Computed values

## CaMg3Pd4 [#123]
DFT-r2SCAN results
remark: metallic, and in good metals electrons carry most of the heat
bulk-to-shear modulus ratio: 4.92
speed of longitudinal sound waves: 4.12 km/s
shear wave velocity: 1.65 km/s
mean sound velocity vm: 1.87 km/s
characteristic Debye temperature Θ: 216 K
amorphous limit of the lattice thermal conductivity: 0.62 W/m·K

## Y4CoZn3 [#123]
DFT-r2SCAN results
remark: metallic, and in good metals electrons carry most of the heat
bulk-to-shear modulus ratio: 1.76
speed of longitudinal sound waves: 4.51 km/s
shear wave velocity: 2.57 km/s
mean sound velocity vm: 2.85 km/s
characteristic Debye temperature Θ: 304 K
amorphous limit of the lattice thermal conductivity: 0.69 W/m·K

## Y3Pt7Au2 [#166]
DFT-r2SCAN results
remark: metallic, and in good metals electrons carry most of the heat
bulk-to-shear modulus ratio: 3.29
speed of longitudinal sound waves: 4.06 km/s
shear wave velocity: 1.89 km/s
mean sound velocity vm: 2.12 km/s
characteristic Debye temperature Θ: 238 K
amorphous limit of the lattice thermal conductivity: 0.62 W/m·K

## V5Si3N [#193]
DFT-r2SCAN results
remark: metallic, and in good metals electrons carry most of the heat
bulk-to-shear modulus ratio: 1.54
speed of longitudinal sound waves: 8.54 km/s
shear wave velocity: 5.04 km/s
mean sound velocity vm: 5.58 km/s
characteristic Debye temperature Θ: 730 K
amorphous limit of the lattice thermal conductivity: 2.0 W/m·K

## Nb2VSe6 [P-1]
r2SCAN+rVV10 results
bulk-to-shear modulus ratio: 1.58
speed of longitudinal sound waves: 3.10 km/s
shear wave velocity: 1.81 km/s
mean sound velocity vm: 2.01 km/s
characteristic Debye temperature Θ: 211 K
amorphous limit of the lattice thermal conductivity: 0.47 W/m·K

## Pd4Pt2Au3 [#12]
DFT-r2SCAN results
remark: metallic, and in good metals electrons carry most of the heat
bulk-to-shear modulus ratio: 4.18
speed of longitudinal sound waves: 3.92 km/s
shear wave velocity: 1.67 km/s
mean sound velocity vm: 1.89 km/s
characteristic Debye temperature Θ: 224 K
amorphous limit of the lattice thermal conductivity: 0.64 W/m·K

## La3Mg2Au3Al [#38]
DFT-r2SCAN results
remark: metallic, and in good metals electrons carry most of the heat
bulk-to-shear modulus ratio: 2.83
speed of longitudinal sound waves: 3.49 km/s
shear wave velocity: 1.71 km/s
mean sound velocity vm: 1.92 km/s
characteristic Debye temperature Θ: 196 K
amorphous limit of the lattice thermal conductivity: 0.45 W/m·K

## TiV2Ga3 [Cmmm]
DFT-r2SCAN results
remark: metallic, and in good metals electrons carry most of the heat
bulk-to-shear modulus ratio: 1.56
speed of longitudinal sound waves: 5.77 km/s
shear wave velocity: 3.40 km/s
mean sound velocity vm: 3.76 km/s
characteristic Debye temperature Θ: 458 K
amorphous limit of the lattice thermal conductivity: 1.2 W/m·K

## Zr2PtZn16 [#160]
DFT-r2SCAN results
remark: metallic, and in good metals electrons carry most of the heat
bulk-to-shear modulus ratio: 1.82
speed of longitudinal sound waves: 4.91 km/s
shear wave velocity: 2.76 km/s
mean sound velocity vm: 3.07 km/s
characteristic Debye temperature Θ: 374 K
amorphous limit of the lattice thermal conductivity: 0.97 W/m·K

## TiSi2O6 [#15]
DFT-r2SCAN results
bulk-to-shear modulus ratio: 1.60
speed of longitudinal sound waves: 8.13 km/s
shear wave velocity: 4.75 km/s
mean sound velocity vm: 5.27 km/s
characteristic Debye temperature Θ: 692 K
amorphous limit of the lattice thermal conductivity: 1.9 W/m·K

## PdPtZn2 [#123]
DFT-r2SCAN results
remark: metallic, and in good metals electrons carry most of the heat
bulk-to-shear modulus ratio: 2.64
speed of longitudinal sound waves: 4.59 km/s
shear wave velocity: 2.30 km/s
mean sound velocity vm: 2.58 km/s
characteristic Debye temperature Θ: 319 K
amorphous limit of the lattice thermal conductivity: 0.88 W/m·K

## gallium tantalate [#30]
DFT-r2SCAN results
bulk-to-shear modulus ratio: 2.52
speed of longitudinal sound waves: 6.33 km/s
shear wave velocity: 3.23 km/s
mean sound velocity vm: 3.61 km/s
characteristic Debye temperature Θ: 489 K
amorphous limit of the lattice thermal conductivity: 1.5 W/m·K

## Ni2AgSi4 [R-3m]
DFT-r2SCAN results
remark: metallic, and in good metals electrons carry most of the heat
bulk-to-shear modulus ratio: 2.32
speed of longitudinal sound waves: 6.21 km/s
shear wave velocity: 3.25 km/s
mean sound velocity vm: 3.63 km/s
characteristic Debye temperature Θ: 447 K
amorphous limit of the lattice thermal conductivity: 1.2 W/m·K

## pentatitanium trisilicide [#140]
DFT-r2SCAN results
remark: metallic, and in good metals electrons carry most of the heat
bulk-to-shear modulus ratio: 1.53
speed of longitudinal sound waves: 7.78 km/s
shear wave velocity: 4.59 km/s
mean sound velocity vm: 5.09 km/s
characteristic Debye temperature Θ: 609 K
amorphous limit of the lattice thermal conductivity: 1.5 W/m·K
lab value: Ti5Si3 (P63/mcm): Debye temperature = 506 K

## calcium diazenide [#139]
DFT-r2SCAN results
bulk-to-shear modulus ratio: 2.62
speed of longitudinal sound waves: 6.70 km/s
shear wave velocity: 3.37 km/s
mean sound velocity vm: 3.78 km/s
characteristic Debye temperature Θ: 480 K
amorphous limit of the lattice thermal conductivity: 1.4 W/m·K

## Ga2TeSeS [#9]
r2SCAN+rVV10 results
bulk-to-shear modulus ratio: 1.50
speed of longitudinal sound waves: 3.66 km/s
shear wave velocity: 2.17 km/s
mean sound velocity vm: 2.41 km/s
characteristic Debye temperature Θ: 242 K
amorphous limit of the lattice thermal conductivity: 0.51 W/m·K